{"compound": "orthorhombic BeMnCl4", "space_group": "Cmcm", "method": "r²SCAN+U+rVV10", "cell volume (24 atoms) [Å³]": 502.6}
{"compound": "monoclinic RbTlMn2Br6", "space_group": "C2/c", "method": "r²SCAN+U+rVV10", "cell volume (Z = 4) [Å³]": 1363}
{"compound": "monoclinic Y3Pd2Cd4", "space_group": "C2/m", "method": "DFT (r2SCAN)", "cell volume [Å³]": 411.8, "number of atoms in the cell": 18}
{"compound": "tetragonal WMnIrRh", "space_group": "I-4m2", "method": "PET-OMat-S (machine-learned potential)", "remark": "not the ground state", "cell volume (8 atoms) [Å³]": 113.5}
{"compound": "tetragonal CoNi2Cu", "space_group": "I4/mmm", "method": "EAM (force field)", "cell volume [Å³]": 89.36, "number of formula units Z": 2}
{"compound": "orthorhombic K2Au2TiTe4", "space_group": "I222", "method": "r²SCAN+rVV10", "cell volume (Z = 2) [Å³]": 570.1, "volume per atom [Å³]": 31.67}
{"compound": "orthorhombic lithium dichromate", "space_group": "Fdd2", "method": "r²SCAN+rVV10", "cell volume [Å³]": 1078, "number of formula units Z": 8}
{"compound": "tetragonal MnGeO4", "space_group": "I4_1md", "method": "DFT-PBEsol", "cell volume (Z = 4) [Å³]": 222.2}
{"compound": "tetragonal TiNbO4", "space_group": "P-4m2", "method": "DFT-PBE", "cell volume [Å³]": 63.14, "number of atoms in the cell": 6, "volume per atom [Å³]": 10.52}
{"compound": "ferruccite (sodium tetrafluoroborate)", "method": "revTPSS", "cell volume (24 atoms) [Å³]": 307.2}
{"compound": "monoclinic LaInZnTeSe2", "space_group": "Pm", "method": "r²SCAN+rVV10", "cell volume (12 atoms) [Å³]": 374.8}
{"compound": "monoclinic Al4N2PSb", "space_group": "Cm", "method": "rev-vdW-DF2", "cell volume [Å³]": 264.2, "number of formula units Z": 2, "volume per atom [Å³]": 16.51}